Computed values

PBEsol+DMFT gives Ca₂Co₂N₃ (space group C2/m, no. 12) (under 20 GPa) an electronic specific heat coefficient of 15.141 mJ/(mol K²).

PBEsol+DMFT predicts that Sr₂Ni₂As₂N (space group P-1, no. 2) has an electronic specific heat coefficient of 10.997 mJ/(mol K²).

PBEsol+DMFT gives PtPdSi (space group P4/nmm, no. 129) an electronic specific heat coefficient of 1.185 mJ/(mol K²).

PBEsol+DMFT predicts that NiAg₅ (space group Cmmm, no. 65) (biaxial ε∥ = -0.75%, (001) plane) has an electronic specific heat coefficient of 10.266 mJ/(mol K²).

PBEsol+DMFT gives the (100) surface of TlCuBiCl6 (space group C2) (3.5 Å film) an electronic specific heat coefficient of 20.331 mJ/(mol K²).

PBEsol+DMFT predicts that Ta₆Nb (space group R-3, no. 148) has an electronic specific heat coefficient of 23.352 mJ/(mol K²).

PBEsol+DMFT gives Ni₃PdCu (space group Cmcm, no. 63) an electronic specific heat coefficient of 80.85 mJ/(mol K²).

PBEsol+DMFT predicts that SrRhCoP₂ (space group I-4m2, no. 119) has an electronic specific heat coefficient of 14.240 mJ/(mol K²).

PBEsol+DMFT gives ordered Pd₃Te₁.₅Se₀.₅ (space group R3, no. 146) an electronic specific heat coefficient of 4.050 mJ/(mol K²).

PBEsol+DMFT predicts that RuCu3 (space group Pm-3m) has an electronic specific heat coefficient of 10.180 mJ/(mol K²).

PBEsol+DMFT gives PtPd₃ (space group R-3m, no. 166) an electronic specific heat coefficient of 18.572 mJ/(mol K²).

PBEsol+DMFT predicts that VCrMnSi (space group F-43m) has an electronic specific heat coefficient of 17.908 mJ/(mol K²).

PBEsol+DMFT gives CrRh₆Ag (space group P4/mmm, no. 123) an electronic specific heat coefficient of 30.264 mJ/(mol K²).

PBEsol+DMFT predicts that HfCo₂Sn (space group P4₂/mmc, no. 131) has an electronic specific heat coefficient of 21.780 mJ/(mol K²).

PBEsol+DMFT predicts that Fe6GaGe (space group P-6m2) (-1% biaxial strain in the (0001) plane) has an electronic specific heat coefficient of 214.96 mJ/(mol K²).

PBEsol+DMFT gives FeCo₈ (space group I4/mmm, no. 139) an electronic specific heat coefficient of 106.11 mJ/(mol K²).

PBEsol+DMFT gives YCo₂B₂C (space group I4/mmm, no. 139) an electronic specific heat coefficient of 14.166 mJ/(mol K²).

PBEsol+DMFT predicts that HfNbBN (space group R3m, no. 160) has an electronic specific heat coefficient of 3.764 mJ/(mol K²).

PBEsol+DMFT predicts that ZrCo₇ (space group P-6m2, no. 187) has an electronic specific heat coefficient of 61.936 mJ/(mol K²).

PBEsol+DMFT predicts that NbVMo₄ (space group Cmmm, no. 65) has an electronic specific heat coefficient of 7.746 mJ/(mol K²).

PBEsol+DMFT gives palladium diselenide (PdSe₂) (space group P2₁/c, no. 14) an electronic specific heat coefficient of 1.509 mJ/(mol K²).

PBEsol+DMFT predicts that W₃Ni (space group Pm-3n, no. 223) has an electronic specific heat coefficient of 10.912 mJ/(mol K²).

PBEsol+DMFT gives the (1 1 0) surface plane of L21 NbCo₂Ga (film 6.2 angstroms in thickness) an electronic specific heat coefficient of 15.292 mJ/(mol K²).

PBEsol+DMFT predicts that Rh5Co (space group P4/mmm) has an electronic specific heat coefficient of 36.558 mJ/(mol K²).

PBEsol+DMFT gives Cu3AsS4 (space group Pc) an electronic specific heat coefficient of 14.712 mJ/(mol K²).

PBEsol+DMFT predicts that Fe6SiSn2 (space group P-62m) has an electronic specific heat coefficient of 405.09 mJ/(mol K²).

PBEsol+DMFT gives dicobalt boride (Co₂B) (space group I4/mcm, no. 140) (-0.5% axial strain in the [110] direction) an electronic specific heat coefficient of 32.07 mJ/(mol K²). As measured, unstrained Co2B (I4/mcm) has a Sommerfeld coefficient of 13.401 mJ/(mol K²).

PBEsol+DMFT predicts that ordered Mn₂Ga₀.₅Al₀.₅ (space group Cmmm, no. 65) has an electronic specific heat coefficient of 11.295 mJ/(mol K²).

PBEsol+DMFT gives nickel disulfide (NiS₂) (space group Pa-3, no. 205) (keeping the AgS₂ lattice) an electronic specific heat coefficient of 17.232 mJ/(mol K²).

PBEsol+DMFT gives CoNiTe₂O₂ (space group P4mm, no. 99) (biaxial ε∥ = -1.2%, (001) plane) an electronic specific heat coefficient of 41.136 mJ/(mol K²).

PBEsol+DMFT predicts that CaMo₂O₅ (space group Pmmn, no. 59) has an electronic specific heat coefficient of 10.832 mJ/(mol K²).

PBEsol+DMFT gives W₂RuAl₃ (space group P6₃/mmc, no. 194) an electronic specific heat coefficient of 6.108 mJ/(mol K²).